Computed values

Zr2LuN3 (P-3m1), spin-orbit: if heavy by Ziman's formula (on r2SCAN's electron-phonon coupling, with PBEsol's spin-orbit correction) → (1/ρ)(dρ/dT) of the phonon-limited resistivity at room temperature in r2SCAN with any SOC correction 0.434 % per K
TaRuRhGe (I-4m2) by DFT (r2SCAN) → elastic constant C11 301 GPa, elastic constant C12 262 GPa, elastic constant C13 189 GPa, elastic constant C33 400 GPa, elastic constant C44 61.1 GPa, elastic constant C66 173 GPa
Ru3Mn2V (P4/mmm) by DFT (r2SCAN) → bulk modulus B 220 GPa
Nb5Ba2O9 (P4/mmm), (100) in-plane biaxial strain of +2.25%, no out-of-plane cell relaxation by BLYP → N(E) within ~0.4 eV of EF 0.215 states/eV per atom